Calculated properties

According to CHGNet 0.3.0 (machine-learned potential), Fe3Ge (space group Pm-3m) has a unit-cell volume (Z = 1) of 46.69 Å³. According to HSE06, AuAg3Ca2 (space group R-3m) has a unit cell volume (hexagonal axes) of 404.8 Å³ and a number of formula units Z of 3. According to HSEsol, SnRa2Br3Cl3 (space group P31m) has a volume of the unit cell of 277.5 Å³ and a number of formula units Z of 1. At the GGA-PBE level, MgZrN2 (space group R-3m) shows a unit-cell volume (hexagonal axes, Z = 3) of 139.3 Å³. At the r²SCAN level, AlMnZr2 (space group P4/mmm) shows a cell volume V (Z = 1) of 76.56 Å³. According to PET-OMat-S (machine-learned potential), InGaNAs (space group R3m) has a unit-cell volume (hexagonal axes) of 235.9 Å³, a number of formula units Z of 3 and a volume per atom of 19.66 Å³. At the GGA-PBE level, Al5W (space group P6322) shows a volume of the unit cell (Z = 2) of 185.6 Å³. At the r2SCAN+rVV10 level, CdZn3Se4 (space group I-42m) shows a unit cell volume of 380.6 Å³, a number of formula units Z of 2 and a volume per atom of 23.79 Å³.